Computed values

compound; space group; theory; remark; result
UNi2P2; P4/nmm, tetragonal; LDA+SOC; another spin order may be lower; magnetic moment per formula unit 1.42 μB
ilmenite-type MnIrO3; -; r²SCAN; not the ground state; total magnetic moment 0.00 μB per formula unit
CdI2Cl3; P-1, triclinic; r2SCAN+rVV10; -; total magnetic moment per formula unit 0.00 μB
farringtonite (Mg3(PO4)2); -; r2SCAN+rVV10; -; magnetic moment 0.00 μB/formula unit
CoBr2; I-42d; r²SCAN; -; net moment 0.00 μB per formula unit
BaReF6; R-3m, rhombohedral; r2SCAN+rVV10; -; net magnetic moment 3.00 μB per formula unit
KLaTiReO6; P42/mmc; r²SCAN; -; magnetic moment per formula unit 0.00 μB
Bi2ZnCrO6; Cm; r2SCAN+U; -; magnetic moment 0.00 μB/formula unit
Zn2AlSbN4; Pc, monoclinic; r2SCAN+rVV10; -; total magnetic moment 0.00 μB/formula unit
Ba2GaSe3; P21; r2SCAN+rVV10; -; net moment per formula unit 0.00 μB
TiTa2Te4; C2/m, monoclinic; optPBE-vdW; other calculations of this phase find no net moment; magnetic moment 1.11 μB/formula unit
CaReO3; P-1, triclinic; r²SCAN; -; magnetic moment 0.00 μB/formula unit
LiTiNb2In2; P4mm, tetragonal; r²SCAN; -; magnetic moment per formula unit 0.00 μB
ScNiAl6; R-3m; r²SCAN; -; net moment per formula unit 0.00 μB
Na4NpO5; I4/m, tetragonal; HSE06; other calculations of this phase find no net moment; total spin moment 1.0 μB/formula unit
Hg2BeTe3; Cmc21, orthorhombic; HSE06; -; net magnetic moment per formula unit 0.00 μB